1. ScAlCO [#186]: r2SCAN, static, by perturbation theory directional maximum of static d_SHG for like polarizations 28.82 pm/V, zero-frequency second-order non-linear optical coefficient d of the powder 16.95 pm/V
2. PtP2O6 [#53]: r2SCAN electron occupation of the 5d subshell per platinum atom 8.3, Pt 5d-band center vs. VBM (occupied states) -1.24 eV, electron occupation of the 3p subshell per phosphorus atom 1.0, P 3p-band center vs. VBM (occupied states) -7.44 eV, electron occupation of the 2p subshell per oxygen atom 4.8, O 2p-band center vs. VBM (occupied states) -5.08 eV
3. RbHg2RuBr8 [#2]: r2SCAN+rVV10 valence-band effective DOS at room temperature 2.4e+20 per cm³, spacing between the uppermost valence band and the next one of like spin 0.25 eV, magnitude of the VBM offset between spin channels 0.26 eV
4. LaAs2 [#9], point defect Si_As, 4a site (0.32, 0.37, 0.97), most favorable growth conditions for the defect: r2SCAN with HSE06 band edges formation energy at the VBM for charge state -1 1.92 eV
5. 2H-CrSe2: r2SCAN+rVV10 net magnetization 0.0 μ_B/atom
6. ZnO, point defect Rh_Zn, at the chemical potential limit most favorable to the defect: r2SCAN with HSE06 band edges defect formation energy at mid-gap 2.12 eV
7. Pnma Ni3B(011) on top of Pbcn MgNb2O6(110): r2SCAN+rVV10 with HSE06 band edges (remark: this method failed a lab check: a barrier's change between two metals on one substrate) barrier height ΦBn 1.59 eV, barrier height ΦBp 3.59 eV
8. C4H6AgN3 [#33]: r2SCAN with spin–orbit coupling band gap Eg including spin-orbit coupling (r2SCAN) 3.80 eV
9. amorphous Ta63Bi25W7Zr5 oxide: r2SCAN with HSE06's shift (remark: a learned potential made the glass) calculated E_Tauc 4.14 eV, RI at 633 nm 2.169
10. Tl2Pb(SeO4)2 [#166], (0001) slab, Tl-terminated, with 3 O beneath: r2SCAN+rVV10 surface formation energy 0.2 J/m^2
11. C6H16F4N2Si [#4]: r2SCAN+rVV10 ∂Eg/∂p 188 meV/GPa, calculated dE_g/d ln V -2.82 eV, calculated hydrostatic deformation potential of the lowest direct gap (dE/d ln V) -3.34 eV, bulk modulus B 15.0 GPa
12. Ca2Ti3O8 [C2/m]: r2SCAN wavenumber ν̃ of the most intense IR line 194 1/cm, IIR of the strongest band 2948 km/mol, total integrated IR intensity 16832 km/mol, frequency of the highest polar LO mode 756 1/cm
13. half-Heusler MnRhSb, (1 0 0) slab, terminated by a half-occupied layer of Rh, with MnSb beneath: r2SCAN sphere-integrated magnetic moment of the topmost manganese atoms 4.05 Bohr magnetons
14. P4mm BaTiO3(100)/Fd-3m Si(100) heterostructure: HSE06 (remark: this method missed its lab check) valence-band edge of BaTiO3 above that of Si -2.22 eV, conduction-band edge of BaTiO3 above that of Si -0.08 eV
15. η-AuSn4 [#68], -3% [100] uniaxial strain: MACE-MPA-0 (machine-learned potential) E(ε) − E(0) 2.777 meV atom⁻¹, uniaxial tensile stress (negative in compression) -1.124 GPa
16. RbPaS3 [#221], point defect F_S: HSE06 charge-state transition level (+/0) referenced to the VBM 1.39 eV, charge-state transition level (+/0) under the CBM 0.74 eV
17. ScBe4C2N [#166]: r2SCAN G 163 GPa, modulus of elasticity 380 GPa
18. AgZrVO5 [#15]: r2SCAN electron effective mass for density of states calculations 1.5 mₑ, Nc at room temperature 4.7e+19 per cm³, gap to the next-higher conduction band 0.20 eV, effective hole mass 5.9 mₑ, mh* (DOS) 8.9 mₑ, valence-band effective DOS at room temperature 6.7e+20 per cm³
19. NpSi3 [Pm-3m]: r2SCAN real permittivity ε′ at 633 nm -10, ε2 at 633 nm 47
20. BaLa3Te4 [#65]: r2SCAN+rVV10 K0 52 GPa
21. CuAgAuGa [#216]: r2SCAN K0 129 GPa
22. Na4Ho3TmSe8 [#166]: r2SCAN+rVV10 energy above the convex hull 0.0 meV atom⁻¹, crystallographic density Dx 5.84 g cm⁻³
23. Sn2SbCl7 [#15]: r2SCAN+rVV10 electron occupation of the 3p subshell per chlorine atom 5.4, Cl 3p-band center vs. VBM (occupied states) -2.14 eV
24. a-Si0.7Sr0.3OxNy (N/(N+O) = 0.67): r2SCAN+rVV10 (remark: a learned potential made the glass) mass density ρm 3.41 g cm⁻³